Calculated properties

Crystal & Symmetry & System & Theory & Result \\
\hline
calcium ferrite-type CaAl$_{2}$O$_{4}$ & #62 & (001)-plane biaxial strain: -1.5% & r2SCAN & longest center-to-vertex distance in the O coordination polyhedron 1.978 Å; relative change in the (001) interplanar spacing 0.968 % \\
C$_{8}$H$_{8}$O$_{2}$Te$_{2}$ & #2 & under 6 GPa pressure & r²SCAN+D3(BJ) & longest center-to-vertex distance in the O coordination polyhedron 1.257 Å; relative change in volume ΔV/V$_{0}$ -21.11 % \\